crystal; symmetry; functional; calculated least direct gap with spin-orbit coupling [eV]; observed
BaSrMgTeO6; No. 216; DFT-r2SCAN; 3.14; -
cubic Hf3N4; I-43d; DFT-r2SCAN; 1.25; band gap 1.8 eV (cubic (c-Hf3N4))
NaAsTeO5; No. 2; DFT-r2SCAN; 3.80; -
HgSbI3; No. 148; r²SCAN+rVV10; 1.31; -
Ca6SbAs2I3; No. 12; r²SCAN+rVV10; 1.85; -
LaPaN2Te; No. 107; DFT-r2SCAN; 1.20; -
AuScS2; No. 166; DFT-r2SCAN; 2.06; -
Sb2CNH3F14; No. 11; r²SCAN+rVV10; 5.73; -
AgSbP2S6; No. 2; r²SCAN+rVV10; 1.52; -
LiTl2AsS4; Fddd; r²SCAN+rVV10; 1.87; -
OsTc2O8; No. 164; r²SCAN+rVV10; 0.29; -
TlGaCr2O8; No. 164; DFT-r2SCAN; 2.81; -
KLi2LaI6; No. 146; r²SCAN+rVV10; 3.08; -
C10H22O2Sn; No. 2; r²SCAN+rVV10; 3.71; -
CsAu2SbSe4; No. 23; r²SCAN+rVV10; 1.03; -
BaThAs2; No. 166; r²SCAN+rVV10; 0.56; -
BaTeF6; No. 14; DFT-r2SCAN; 5.56; -
Rb2BeSiTe4; No. 70; r²SCAN+rVV10; 1.46; -
Li3Mg5PbBi3; No. 160; r²SCAN+rVV10; 0.21; -
Rb4HgBr6; No. 167; r²SCAN+rVV10; 2.62; -
Tl2AuSbBr6; No. 1; r²SCAN+rVV10; 2.13; -
AgTaF6; No. 163; DFT-r2SCAN; 3.69; -
Mg2ZrPt; F-43m; DFT-r2SCAN; 0.21; -
Pb5Te4S; No. 166; r²SCAN+rVV10; 0.06; -